First-principles data

monoclinic RbZn₄(BO₃)₃ (space group #13), positive charge carriers (holes) by r2SCAN + spin-orbit coupling => Seebeck coefficient at 900 K (doping 1e+18 per cm³) 792 μV/K, Seebeck coefficient at 900 K (doping 1e+19 per cm³) 594 μV/K, Seebeck coefficient at 900 K (doping 1e+20 per cm³) 395 μV/K, Seebeck coefficient at 900 K (doping 1e+21 per cm³) 190 μV/K